Simulation summary

compound  symmetry  functional  result
ZnW2O6  P21/c  r²SCAN  unit cell volume 397.1 Å³; number of atoms in the cell 36
NbCu2  Immm  HISS  cell volume (6 atoms) 82.45 Å³; volume per atom 13.74 Å³
MnSi₂  I4/mmm, tetragonal  PBEsol  unit cell volume (Z = 2) 69.00 Å³
HfO2  Pca21  SevenNet-l3i5 (machine-learned potential)  volume of the conventional unit cell 135.3 Å³; number of atoms in the cell 12; volume per atom 11.27 Å³
BaCa2Sr3F6  C2/m  r²SCAN  cell volume (Z = 2) 582.2 Å³
AlTi₃N₅  C2/m, monoclinic  r²SCAN  cell volume V (36 atoms) 373.0 Å³
InB3N3P  R3m  PBEsol  cell volume (hexagonal axes, 24 atoms) 228.6 Å³
YAg  Pm-3m  PBEsol  unit cell volume (2 atoms) 46.00 Å³; volume per atom 23.00 Å³